K2LiAlH6 (potassium lithium aluminum hydride) (R-3m), Ba-for-K substitution (Ba_K), 6c site (0, 0, 0.13) by HSE06 → (0/+) donor level above the valence band 3.59 eV, (0/+) donor level below the conduction band 0.10 eV
RuIrGe2 (ruthenium iridium germanide) (Pmc21) by PBEsol → electrical resistivity at 300 K 59.4 μΩ-cm
GaAlIr2Te8 (gallium aluminum iridium telluride) (P2) by r2SCAN+D4 → net magnetization 0.00 μB/atom
Y-Zn-In compound Y2Zn2In (P4/mbm) by r2SCAN → bulk modulus 70 GPa